| compound | space group | theory | remark | result |
|---|---|---|---|---|
| tetragonal SnCd2SiAs4 | I-42m, no. 121 | r²SCAN+SOC | The undoped crystal's own electrons and holes change the coefficient by 10 μV/K or more up to 10¹⁹ per cm³ at 300 K, up to 10²⁰ at 600 K and up to 10²⁰ at 900 K, and the second set's often at heavier doping and lower temperature too. Those values, of which some even have their sign reversed, hang on the gap, and on giving electrons and holes the same relaxation time. r2SCAN usually makes a gap too narrow | Seebeck coefficient S of the undoped material at room temperature -55 uV/K; Seebeck coefficient S of the undoped material at 600 K -45 uV/K; Seebeck coefficient S of the undoped material at 900 K -40 uV/K |
| trigonal Te | P3121 | r²SCAN+SOC | The undoped crystal's own electrons and holes change the coefficient by 10 μV/K or more up to 10¹⁸ per cm³ at 300 K, up to 10¹⁹ at 600 K and up to 10²⁰ at 900 K, and the second set's often at heavier doping and lower temperature too. Those values hang on the gap, and on giving electrons and holes the same relaxation time. r2SCAN usually makes a gap too narrow. HSE06 gives these bands a gap of 0.37 eV | Sa (undoped, 300 K) -71 uV/K; Sa (undoped, 600 K) -33 uV/K; Sa (undoped, 900 K) 1 uV/K; undoped thermopower at room temperature with ∇T along c -131 uV/K; undoped thermopower at 600 K with ∇T along c 36 uV/K; undoped thermopower at 900 K with ∇T along c 121 uV/K |
| tetragonal GaInCuAgTe4 | I-4, no. 82 | HSE06+SOC | - | Sa (undoped, 600 K) -480 uV/K; Sa (undoped, 900 K) -309 uV/K; undoped thermopower at 600 K with ∇T along c -451 uV/K; undoped thermopower at 900 K with ∇T along c -266 uV/K |
| cubic ZnY2S4 | Fd-3m, no. 227 | HSE06+SOC | - | Seebeck coefficient S of the undoped material at 900 K -527 uV/K |